ScFeP in P-62m was studied in r2SCAN, where its absorption of a small sphere in water (400 to 700 nm) equals 13 μm²/μm³ and its absorption of a small sphere in water (700 to 1350 nm) equals 5.2 μm²/μm³.

PuRu3B2 in P6/mmm was studied in r2SCAN, where its resistivity times mean free path along worst axis equals 16.4 ×10⁻¹⁶ Ω m² and its spin polarisation of current equals -26 %.

wurtzite-derived Mg2PN3 was studied in r2SCAN+SOC (remark: doubtful: it includes the strain energy of another functional's geometry), where its formation energy equals -1.12 eV/atom.

Within r2SCAN + spin-orbit coupling, electrons in Ba3AlSb3 in Cmce (remark: The undoped crystal's own electrons and holes change the coefficient by 10 μV/K or more up to 10¹⁸ per cm³ at 600 K and up to 10¹⁹ at 900 K, and the second set's often at heavier doping and lower temperature too. Those values hang on the gap, and on giving electrons and holes the same relaxation time. r2SCAN usually makes a gap too narrow. HSE06 gives these bands a gap of 0.80 eV) is found to have a Seebeck coefficient at 900 K (doping 1e+18 per cm³) of -147 μV/K, a Seebeck coefficient at 900 K (doping 1e+19 per cm³) of -352 μV/K and a Seebeck coefficient at 900 K (doping 1e+20 per cm³) of -214 μV/K.

Within r2SCAN, CsBa(CO3)2 in C2/c is found to have a computed whole band gap of the insulating spin of 5.89 eV.

Neptunium-237 Mössbauer spectra of CsNpCuPo3 in Cmcm was studied in r2SCAN+rVV10, where its isomer shift against NpAl2 (Np) equals 9 mm/s.

Within r2SCAN with HSE06 band edges, a native O interstitial in ilmenite LiNbO3 is found to have an emission width at 300 K (hole capture at charge -2) of 0.74 eV.

Within r2SCAN+rVV10, CuInSnSe4 in I-4 is found to have a vibrational free energy (50 K) of 24 meV/atom, a vibrational free energy (100 K) of 18 meV/atom, a vibrational free energy (200 K) of -6 meV/atom, a vibrational free energy (298 K) of -43 meV/atom, a vibrational free energy (600 K) of -197 meV/atom and a vibrational free energy (1000 K) of -461 meV/atom.

Within r2SCAN+rVV10, Ag2Ga2TeSe3 in C2 (at 300 K) is found to have a lattice thermal conductivity within one 100 nm grain (a) of 0.56 W/(m K), a lattice thermal conductivity within one 100 nm grain (b) of 0.57 W/(m K) and a lattice thermal conductivity within one 100 nm grain (c) of 0.61 W/(m K).

IrCo5Ni in Cmmm (+3% biaxial strain in the (100) plane, other dimensions held) was studied in r2SCAN, where its computed band gap equals 0.00 eV.

Within vdW-DF-cx, GaGeSe in R-3m is found to have a density of 5.06 g/cm³ and an energy above competing phases of 11 meV/atom.

Within r2SCAN, WRu3 in Imm2 is found to have a states at the Fermi level of 0.78 per eV per atom.

VClBr3 in Pmn21 was studied in r2SCAN+D3(BJ) (remark: without LO-TO splitting), where its highest zone-center phonon equals 468 cm-1.

YVO2(SeO3)2 in Aem2 was studied in r2SCAN + spin-orbit coupling, where its undoped conductivity over relaxation time (a, 900 K) equals 7.3e-06 ×10¹⁸ per Ω m s, its undoped conductivity over relaxation time (b, 900 K) equals 0.0026 ×10¹⁸ per Ω m s and its undoped conductivity over relaxation time (c, 900 K) equals 0.0015 ×10¹⁸ per Ω m s.

MgCu2HfSe4 in I-4 was studied in PET-OMAD-S (machine-learned potential), where its volume equals 23.3 Å³/atom.

LiYF4 in I41/a was studied in r2SCAN, where its mean Bader charge (Li) equals 0.92 e, its mean Bader charge (Y) equals 2.41 e and its mean Bader charge (F) equals -0.83 e.

Cu2FeInSe4 in I-42m was studied in r2SCAN, where its shear modulus equals 22.2 GPa, its Young's modulus equals 59.9 GPa, its Poisson ratio equals 0.35, its density equals 5.57 g/cm³, its hydrostatic bulk modulus equals 66.5 GPa and its universal anisotropy index equals 0.75.

Within r2SCAN, BaAcAg4 in P6/mmm is found to have a field gradient Vzz (Ag) of 8.14 ×10²¹ V/m² and a field gradient's asymmetry (Ag) of 0.00.

Within r2SCAN, MnCo4Al3 in Pmmm is found to have a shear modulus of 119 GPa, a Young's modulus of 290 GPa, a Poisson ratio of 0.22, a density of 6.71 g/cm³, a hydrostatic bulk modulus of 171 GPa and a universal anisotropy index of 0.59.

Within PET-OMat-S (machine-learned potential), ZnCu2Ag in P4/mmm is found to have a bulk modulus of 115 GPa.

La2NiGa in R3m was studied in r2SCAN, where its lattice constant a equals 4.420 Å, its lattice constant c equals 17.58 Å, its density equals 6.804 g/cm³ and its mean distance to the nearest neighbour equals 2.782 Å.

CrNi2Ir in Imma was studied in r2SCAN, where its formation energy equals -0.07 eV/atom.

Within r2SCAN, CrPt5Sb in P4/mmm is found to have a density of 16.3 g/cm³.

AuScTe3 in C2/m was studied in r2SCAN+rVV10, where its volume equals 29.8 Å³/atom.